DFT results

MgIn2SiO6 (space group R-3)
functional: MACE-MPA-0 (machine-learned potential)
unit cell volume (hexagonal axes): 318.0 Å³
number of formula units Z: 3

Bi2MnSnS6 (space group Pmn2_1)
functional: r²SCAN+rVV10
unit cell volume: 459.2 Å³
number of formula units Z: 2

monoclinic BaBiO3 (space group C2/m)
functional: DFT-HSE06
conventional cell volume (Z = 4): 328.4 Å³
volume per atom: 16.42 Å³

PtZn (space group C2/m)
functional: MACE-MPA-0 (machine-learned potential)
conventional cell volume: 58.31 Å³
number of atoms in the cell: 4

FrTaCl6 (space group C2/c)
functional: r²SCAN+rVV10
volume of the conventional unit cell: 927.0 Å³
number of atoms in the cell: 32
volume per atom: 28.97 Å³

Sr4As2O (space group I4/mmm)
functional: MACE-MPA-0 (machine-learned potential)
unit cell volume (Z = 2): 390.5 Å³

TaNb5C3Se6 (space group Cm)
functional: rVV10
unit cell volume: 538.0 Å³
number of atoms in the cell: 30

La3Cu3Bi4 (space group I-43d)
functional: DFT-HSE06
conventional cell volume: 1022 Å³
number of atoms in the cell: 40
volume per atom: 25.56 Å³

K4CdAs2 (space group R-3m)
functional: DFT-r2SCAN
unit cell volume (hexagonal axes): 807.3 Å³
number of formula units Z: 3

CaMgTi2O6 (space group P4_2/nmc)
functional: DFT-r2SCAN
unit cell volume (40 atoms): 420.4 Å³
volume per atom: 10.51 Å³

SrMg2Ti2O7 (space group Imm2)
functional: PET-OMat-S+D3(BJ) (machine-learned potential)
cell volume (Z = 2): 267.6 Å³

wurtzite MgO (space group P6_3mc)
functional: DFT-r2SCAN
cell volume (Z = 2): 46.94 Å³

MgBeS2 (space group Pmn2_1)
functional: r²SCAN+rVV10
volume of the conventional unit cell (32 atoms): 513.3 Å³

ZnAlBO4 (space group I-4)
functional: vdW-DF3-opt1
unit cell volume: 142.4 Å³
number of atoms in the cell: 14

BeZnS2 (space group P-4m2)
functional: DFT-PBE
unit cell volume (4 atoms): 68.76 Å³

LiAlSiO4 (space group I-4)
functional: DFT-r2SCAN
unit-cell volume (Z = 2): 160.7 Å³

MgBe3H4F4 (space group C2)
functional: PET-MAD-S 1.6 (machine-learned potential)
cell volume: 291.2 Å³
number of atoms in the cell: 24

MgPb2SnS4 (space group C2/m)
functional: PET-OMat-S (machine-learned potential)
unit cell volume: 388.7 Å³
number of formula units Z: 2
volume per atom: 24.30 Å³

MoRu2IrO8 (space group Pm)
functional: DFT-PBEsol
remark: doubtful: the cell isn't fully relaxed
unit cell volume (12 atoms): 127.0 Å³

Dy3GaO6 (space group Cmc2_1)
functional: r²SCAN+rVV10
cell volume (Z = 4): 522.4 Å³
volume per atom: 13.06 Å³

Lu3AuO (space group Pm-3m)
functional: DFT-r2SCAN
unit cell volume: 95.20 Å³
number of atoms in the cell: 5
volume per atom: 19.04 Å³

InGaAl2N4 (space group I-4)
functional: DFT-PBEsol
cell volume V (16 atoms): 188.5 Å³

SrCa3P2 (space group R-3m)
functional: HSE06+D3(BJ)
unit cell volume (hexagonal axes, 36 atoms): 1239 Å³

RbTiNbO5 (space group Pnma)
functional: DFT-r2SCAN
conventional cell volume (32 atoms): 468.2 Å³
volume per atom: 14.63 Å³

NdFeAl4 (space group Pmma)
functional: DFT-r2SCAN
unit cell volume (Z = 2): 214.9 Å³

Ta3Nb2 (space group I4/mmm)
functional: DFT-PBEsol
volume of the conventional unit cell: 176.1 Å³
number of formula units Z: 2

ZnAlAsS (space group R3m)
functional: WC
volume of the unit cell (hexagonal axes): 257.9 Å³
number of atoms in the cell: 12
volume per atom: 21.49 Å³

SrCa2Ga (space group P4mm)
functional: DFT (LDA)
cell volume V (4 atoms): 129.9 Å³
volume per atom: 32.47 Å³

Li7Zr16N24 (space group Pmmm)
functional: DFT-r2SCAN
cell volume V: 563.1 Å³
number of formula units Z: 1

LaPd2Ga (space group P63/mmc)
functional: DFT-r2SCAN
volume of the conventional unit cell (Z = 2): 164.4 Å³

Ca4PrPd2Cd3 (space group P4/mmm)
functional: DFT-r2SCAN
volume of the unit cell (10 atoms): 253.7 Å³
volume per atom: 25.37 Å³

Fe5Rh (space group C2/m)
functional: DFT-HSE06
volume of the conventional unit cell: 153.0 Å³
number of atoms in the cell: 12